First-principles data

We ran r2SCAN + spin-orbit coupling on holes in TiRhAs (space group F-43m) (remark: The undoped crystal's own electrons and holes change the coefficient by 10 μV/K or more up to 10¹⁸ per cm³ at 900 K, and the second set's often at heavier doping and lower temperature too. Those values hang on the gap, and on giving electrons and holes the same relaxation time. r2SCAN usually makes a gap too narrow. HSE06 gives these bands a gap of 1.59 eV) and found that its Seebeck coefficient S at T = 900 K and doping concentration 1e+18 cm⁻³ is 460 μV K⁻¹, its Seebeck coefficient S at T = 900 K and doping concentration 1e+19 cm⁻³ is 550 μV K⁻¹, its Seebeck coefficient S at T = 900 K and doping concentration 1e+20 cm⁻³ is 361 μV K⁻¹ and its Seebeck coefficient S at T = 900 K and doping concentration 1e+21 cm⁻³ is 188 μV K⁻¹.